{"compound": "D022 Pd3Ta", "space_group": "I4/mmm", "method": "PBEsol + SOC", "resistivity at room temperature with current parallel to a [uOhm cm]": 9.2, "c-axis resistivity at room temperature [uOhm cm]": 12}
{"compound": "NiPTa4", "space_group": "P4/mcc", "method": "PBEsol + SOC", "resistivity at room temperature with current parallel to a [uOhm cm]": 100, "c-axis resistivity at room temperature [uOhm cm]": 57}
{"compound": "C3OTi4", "space_group": "Cmmm", "method": "DFT (r2SCAN)", "resistivity at room temperature with current parallel to a [uOhm cm]": 19, "b-axis resistivity at room temperature [uOhm cm]": 15, "c-axis resistivity at room temperature [uOhm cm]": 15}
{"compound": "BFe6Si2", "space_group": "P-62m", "method": "DFT-PBEsol", "resistivity at room temperature with current parallel to a [uOhm cm]": 35, "c-axis resistivity at room temperature [uOhm cm]": 19}